Calculations on ZnVO(PO4) [C2/c] with r2SCAN+U yield a vibrational contribution to the free energy at 50 K of 83 meV/atom, a vibrational contribution to the free energy at 100 K of 82 meV/atom, a vibrational contribution to the free energy at 200 K of 73 meV/atom, a vibrational contribution to the free energy at 298 K of 57 meV/atom, a vibrational contribution to the free energy at 600 K of -23 meV/atom and a vibrational contribution to the free energy at 1000 K of -183 meV/atom. With r²SCAN, we obtain for RaAm(PO$_{4}$)$_{2}$ [C2/c] a mean Bader basin volume V$_{Bader}$ of Ra of 26.8 Å³, a mean Bader basin volume V$_{Bader}$ of Am of 15.2 Å³, a mean Bader basin volume V$_{Bader}$ of P of 2.7 Å³ and a mean Bader basin volume V$_{Bader}$ of O of 14.1 Å³. Calculations on MgHgTe$_{2}$ [R3m] with AFQMC on cohesion (against r2SCAN) yield an auxiliary-field quantum Monte Carlo correction to the cohesive energy of 0.07 eV per atom. With r2SCAN+rVV10, we obtain for InZrI6 [C2] an exfoliation energy of 12.1 meV/Å^2, an E$_{exfoliation}$ of 71 meV/atom and an exfoliation energy from a more stable stacking of 12.5 meV/Å^2. Calculations on α-PbO [P4/nmm] with GW (G0W0@r2SCAN) yield a calculated energy band gap of 1.97 eV. In experiments on it, the band gap is 1.92 eV (α-PbO litharge, tetragonal). Calculations on Ba$_{3}$Cu$_{2}$Si$_{4}$ [C2/m] with r²SCAN yield a Ba 5d projected DOS at the Fermi level (states/eV per Ba atom) of 0.71, a Cu 3d projected DOS at the Fermi level (states/eV per Cu atom) of 0.20 and a Si 3p projected DOS at the Fermi level (states/eV per Si atom) of 0.68. With r2SCAN + spin-orbit coupling, we obtain for electrons in CsLuS2 [R-3m] a 300 K Seebeck coefficient when doped to 1e+18 carriers per cubic centimeter of -506 μV K⁻¹, a 300 K Seebeck coefficient when doped to 1e+19 carriers per cubic centimeter of -310 μV K⁻¹, a 300 K Seebeck coefficient when doped to 1e+20 carriers per cubic centimeter of -133 μV K⁻¹ and a 300 K Seebeck coefficient when doped to 1e+21 carriers per cubic centimeter of -34 μV K⁻¹. With HSE, we obtain for the oxygen 1s core state in Ba$_{2}$ZrTiO$_{6}$ [Fm-3m] a binding energy E$_{B}$ (E$_{VBM}$ = 0) of 526.14 eV.